Calculated properties

With HSE, we obtain for Ba$_{3}$PtO$_{6}$ [C2/m] a sizes of the largest moments within atomic spheres (Pt) of 0.71 μB and a sizes of the largest moments within atomic spheres (O) of 0.22 μB.

Calculations on Sr$_{5}$Pa$_{5}$O$_{18}$ [P-1] with HSE yield a sizes of the largest moments within atomic spheres (O) of 0.30 μB and a sizes of the largest moments within atomic spheres (Pa) of 0.11 μB.

With HSE, we obtain for ZnMnGe2O6 [C2/c] a sizes of the largest moments within atomic spheres (Mn) of 4.26 μB.

Calculations on BaCaRu2O8 [R-3] with HSE yield a sizes of the largest moments within atomic spheres (Ru) of 0.83 μB and a sizes of the largest moments within atomic spheres (O) of 0.24 μB.

Calculations on Rb$_{2}$NaTiBr$_{6}$ [C2/m] with HSE yield a sizes of the largest moments within atomic spheres (Ti) of 0.87 μB.

With HSE, we obtain for DyCrO$_{4}$ [I4$_{1}$22] (remark: 4f moments left out) a sizes of the largest moments within atomic spheres (Cr) of 0.79 μB. Experimentally, DyCrO4 (scheelite, I41/a) has an ordered moment of 0.99 μB (for Cr, 1.2 K, neutron powder diffraction).

With HSE, we obtain for Fe11Ga13O32 [P-1] a sizes of the largest moments within atomic spheres (Fe) of 4.00 μB and a sizes of the largest moments within atomic spheres (O) of 0.12 μB.

With HSE, we obtain for MgFeAl$_{6}$Si$_{2}$O$_{12}$(BO$_{3}$)$_{2}$ [Pmc2$_{1}$] a sizes of the largest moments within atomic spheres (Fe) of 3.40 μB.

Calculations on Tl3Mn2VF9 [P-3m1] with HSE yield a sizes of the largest moments within atomic spheres (Mn) of 4.27 μB and a sizes of the largest moments within atomic spheres (V) of 2.29 μB.

Calculations on Fr$_{3}$MoF$_{8}$ [I-42m] with HSE yield a sizes of the largest moments within atomic spheres (Mo) of 0.60 μB.

With HSE, we obtain for Cs$_{2}$CdFe$_{3}$F$_{12}$ [C2/m] a sizes of the largest moments within atomic spheres (Fe) of 4.10 μB and a sizes of the largest moments within atomic spheres (F) of 0.12 μB.

With HSE, we obtain for PaOI [R-3m] a sizes of the largest moments within atomic spheres (Pa) of 0.82 μB.